{"compound": "PbMgF6", "space_group": "R-3", "method": "DFT (r2SCAN)", "in-plane electron effective mass m*_ab [m_0]": 0.92, "electron effective mass m_e* along the c direction [m_0]": 0.80}
{"compound": "C24H42As2Br2Pd", "space_group": "P-1", "method": "r²SCAN+rVV10", "electron effective mass along an axis tilted 23 degrees from [110] [m_0]": 1.2, "conduction-band effective mass at 21° to the b direction [m_0]": 3.5, "electron effective mass in a direction tilted 5 degrees from the perpendicular to the ab plane [m_0]": 10}